Computed values

NaPb2GaI6 (R3)
functional: r²SCAN+rVV10
occupation n_5p per I atom: 5.3
DOS-weighted average of E − E_VBM over occupied I 5p states: -2.06 eV

La2MgIr3Ge4 (P-4m2)
functional: r²SCAN
occupation n_5d per La atom: 2.2
mean energy of the filled lanthanum 5d states measured from the Fermi level: -2.62 eV
occupation n_4f per La atom: 0.2
mean energy of the filled lanthanum 4f states measured from the Fermi level: -1.86 eV
occupation n_5d per Ir atom: 8.1
mean energy of the filled iridium 5d states measured from the Fermi level: -2.71 eV

La6Ge2Te3Se (C2/m)
functional: r²SCAN+rVV10
occupation n_5d per La atom: 2.0
mean energy of the filled lanthanum 5d states measured from the Fermi level: -2.67 eV
occupation n_4f per La atom: 0.2
mean energy of the filled lanthanum 4f states measured from the Fermi level: -1.99 eV
occupation n_4s per Ge atom: 1.3
mean energy of the filled germanium 4s states measured from the Fermi level: -7.65 eV

GdPtSbO6 (P312)
functional: r²SCAN
occupation n_5s per Sb atom: 0.7
DOS-weighted average of E − E_VBM over occupied Sb 5s states: -8.27 eV
occupation n_5p per Sb atom: 1.0
DOS-weighted average of E − E_VBM over occupied Sb 5p states: -5.31 eV
occupation n_2p per O atom: 4.9
DOS-weighted average of E − E_VBM over occupied O 2p states: -3.30 eV

La2Mg4RuCu (Amm2)
functional: r²SCAN
occupation n_3d per Cu atom: 9.8
mean energy of the filled copper 3d states measured from the Fermi level: -3.18 eV

SrFeTi(PO4)3 (R3c)
functional: r²SCAN+U
occupation n_3d per Fe atom: 5.6
DOS-weighted average of E − E_VBM over occupied Fe 3d states: -5.68 eV
occupation n_3d per Ti atom: 1.9
DOS-weighted average of E − E_VBM over occupied Ti 3d states: -4.17 eV
occupation n_3p per P atom: 1.0
DOS-weighted average of E − E_VBM over occupied P 3p states: -5.20 eV

NiCO4 (P21)
functional: r²SCAN+U
occupation n_3d per Ni atom: 8.2
DOS-weighted average of E − E_VBM over occupied Ni 3d states: -2.83 eV
occupation n_2p per C atom: 1.4
DOS-weighted average of E − E_VBM over occupied C 2p states: -6.44 eV
occupation n_2p per O atom: 4.6
DOS-weighted average of E − E_VBM over occupied O 2p states: -3.99 eV

La4SnPSe2 (P2/m)
functional: r²SCAN+rVV10
occupation n_5d per La atom: 2.0
occupation n_4f per La atom: 0.2
mean energy of the filled lanthanum 4f states measured from the Fermi level: -2.04 eV
occupation n_5s per Sn atom: 1.3
mean energy of the filled tin 5s states measured from the Fermi level: -6.83 eV
occupation n_5p per Sn atom: 2.9

Na3Li3MgI8 (R-3m)
functional: r²SCAN+rVV10
occupation n_5p per I atom: 5.7
DOS-weighted average of E − E_VBM over occupied I 5p states: -1.24 eV

Ag8InGa4 (C2/m)
functional: r²SCAN
occupation n_4d per Ag atom: 9.8
mean energy of the filled silver 4d states measured from the Fermi level: -5.26 eV
occupation n_5s per In atom: 1.2
mean energy of the filled indium 5s states measured from the Fermi level: -5.94 eV
occupation n_5p per In atom: 2.3
mean energy of the filled indium 5p states measured from the Fermi level: -3.91 eV

YZrNi8B2 (P6/mmm)
functional: r²SCAN
occupation n_4d per Y atom: 2.3
mean energy of the filled yttrium 4d states measured from the Fermi level: -2.70 eV
occupation n_4d per Zr atom: 3.0
mean energy of the filled zirconium 4d states measured from the Fermi level: -3.20 eV
occupation n_3d per Ni atom: 8.8
mean energy of the filled nickel 3d states measured from the Fermi level: -2.31 eV

CoCrSe2 (Pmm2)
functional: r²SCAN+rVV10
occupation n_3d per Co atom: 7.7
mean energy of the filled cobalt 3d states measured from the Fermi level: -2.46 eV
occupation n_3d per Cr atom: 5.0
mean energy of the filled chromium 3d states measured from the Fermi level: -2.42 eV
occupation n_4p per Se atom: 4.5
mean energy of the filled selenium 4p states measured from the Fermi level: -4.00 eV

TeSeBr (Cmcm)
functional: r²SCAN+rVV10
occupation n_5s per Te atom: 2.0
mean energy of the filled tellurium 5s states measured from the Fermi level: -11.39 eV
occupation n_5p per Te atom: 3.4
occupation n_4p per Se atom: 4.3
mean energy of the filled selenium 4p states measured from the Fermi level: -3.18 eV
occupation n_4p per Br atom: 5.3

SrPd2Ga2 (P4/nmm)
functional: r²SCAN
occupation n_4d per Pd atom: 9.4
mean energy of the filled palladium 4d states measured from the Fermi level: -3.38 eV
occupation n_4s per Ga atom: 1.3
mean energy of the filled gallium 4s states measured from the Fermi level: -6.43 eV
occupation n_4p per Ga atom: 2.2
mean energy of the filled gallium 4p states measured from the Fermi level: -2.68 eV

Rb2Cr2O7 (P-1)
functional: r²SCAN
occupation n_4p per Rb atom: 6.0
DOS-weighted average of E − E_VBM over occupied Rb 4p states: -7.99 eV
occupation n_3d per Cr atom: 3.9
DOS-weighted average of E − E_VBM over occupied Cr 3d states: -3.43 eV
occupation n_2p per O atom: 4.7
DOS-weighted average of E − E_VBM over occupied O 2p states: -1.95 eV

Cs2BeGeTe4 (Fddd)
functional: r²SCAN+rVV10
occupation n_5p per Cs atom: 6.0
DOS-weighted average of E − E_VBM over occupied Cs 5p states: -8.60 eV
occupation n_4s per Ge atom: 1.4
DOS-weighted average of E − E_VBM over occupied Ge 4s states: -9.10 eV
occupation n_4p per Ge atom: 2.4
occupation n_5s per Te atom: 1.7

LaAgSbF (P4/nmm)
functional: r²SCAN
occupation n_5s per Sb atom: 1.5
DOS-weighted average of E − E_VBM over occupied Sb 5s states: -9.75 eV
occupation n_5p per Sb atom: 3.9
DOS-weighted average of E − E_VBM over occupied Sb 5p states: -2.65 eV
occupation n_2p per F atom: 5.5
DOS-weighted average of E − E_VBM over occupied F 2p states: -7.48 eV

PtZn2Ga (C2/m)
functional: r²SCAN
occupation n_4p per Ga atom: 2.8
mean energy of the filled gallium 4p states measured from the Fermi level: -4.47 eV

AgAuH2F8 (C2/m)
functional: r²SCAN+rVV10
occupation n_2p per F atom: 5.5
DOS-weighted average of E − E_VBM over occupied F 2p states: -3.91 eV

Na3Tl2NiO6 (C2/m)
functional: r²SCAN+U
occupation n_6s per Tl atom: 0.8
DOS-weighted average of E − E_VBM over occupied Tl 6s states: -5.44 eV
occupation n_6p per Tl atom: 0.7
DOS-weighted average of E − E_VBM over occupied Tl 6p states: -3.12 eV
occupation n_3d per Ni atom: 8.1
DOS-weighted average of E − E_VBM over occupied Ni 3d states: -3.22 eV

CsPdPaSe3 (P21/m)
functional: r²SCAN+rVV10
occupation n_5p per Cs atom: 6.0
mean energy of the filled cesium 5p states measured from the Fermi level: -9.44 eV
occupation n_4d per Pd atom: 9.2
mean energy of the filled palladium 4d states measured from the Fermi level: -2.81 eV
occupation n_6d per Pa atom: 2.8
occupation n_5f per Pa atom: 1.6

Ba4Mn3CmO12 (C2/m)
functional: r²SCAN+U
occupation n_5p per Ba atom: 5.9
DOS-weighted average of E − E_VBM over occupied Ba 5p states: -11.17 eV
occupation n_3d per Mn atom: 4.8
DOS-weighted average of E − E_VBM over occupied Mn 3d states: -4.02 eV
number of electrons in occupied 6d states per curium atom: 1.6
centre of the filled Cm 6d band with respect to the valence band maximum: -3.33 eV

Zn2InTeO6 (C2/c)
functional: r²SCAN
occupation n_3d per Zn atom: 9.9
DOS-weighted average of E − E_VBM over occupied Zn 3d states: -6.39 eV
occupation n_5s per In atom: 0.6
DOS-weighted average of E − E_VBM over occupied In 5s states: -7.01 eV
occupation n_5p per In atom: 0.7
DOS-weighted average of E − E_VBM over occupied In 5p states: -5.47 eV

half-Heusler NbFeSb
functional: r²SCAN
occupation n_5p per Sb atom: 3.5
DOS-weighted average of E − E_VBM over occupied Sb 5p states: -3.79 eV

Mg2CoBr6 (P-31m)
functional: r²SCAN+U+rVV10
occupation n_3d per Co atom: 7.3
DOS-weighted average of E − E_VBM over occupied Co 3d states: -3.14 eV
occupation n_4p per Br atom: 5.6
DOS-weighted average of E − E_VBM over occupied Br 4p states: -1.65 eV

Ti5SiB2 (I4/mcm)
functional: r²SCAN
occupation n_3d per Ti atom: 2.9
mean energy of the filled titanium 3d states measured from the Fermi level: -1.71 eV
occupation n_3p per Si atom: 3.3
mean energy of the filled silicon 3p states measured from the Fermi level: -2.99 eV
occupation n_2p per B atom: 2.8
mean energy of the filled boron 2p states measured from the Fermi level: -2.87 eV

Cs2Y2Te3Se (P3m1)
functional: r²SCAN+rVV10
occupation n_5p per Cs atom: 6.0
DOS-weighted average of E − E_VBM over occupied Cs 5p states: -8.85 eV
occupation n_4d per Y atom: 1.8
occupation n_5s per Te atom: 1.7
DOS-weighted average of E − E_VBM over occupied Te 5s states: -10.24 eV
occupation n_5p per Te atom: 4.9

K2CoSiO4 (Pca21)
functional: r²SCAN+U
occupation n_2p per O atom: 5.2
DOS-weighted average of E − E_VBM over occupied O 2p states: -3.01 eV

LaAgAl6 (P4/mmm)
functional: r²SCAN
occupation n_3p per Al atom: 2.2
mean energy of the filled aluminum 3p states measured from the Fermi level: -3.50 eV

PbOsBr6 (C2/c)
functional: r²SCAN+rVV10
occupation n_6s per Pb atom: 2.0
DOS-weighted average of E − E_VBM over occupied Pb 6s states: -7.57 eV
occupation n_6p per Pb atom: 1.4
occupation n_5d per Os atom: 6.3
DOS-weighted average of E − E_VBM over occupied Os 5d states: -3.09 eV
occupation n_4p per Br atom: 5.3

LiGdO2 (Pnma)
functional: r²SCAN
occupation n_5d per Gd atom: 1.2
DOS-weighted average of E − E_VBM over occupied Gd 5d states: -2.01 eV
occupation n_4f per Gd atom: 7.1
DOS-weighted average of E − E_VBM over occupied Gd 4f states: -1.84 eV
occupation n_2p per O atom: 5.0
DOS-weighted average of E − E_VBM over occupied O 2p states: -1.43 eV

AgAuBi6 (R-3)
functional: r²SCAN+rVV10
occupation n_6p per Bi atom: 3.2
mean energy of the filled bismuth 6p states measured from the Fermi level: -2.92 eV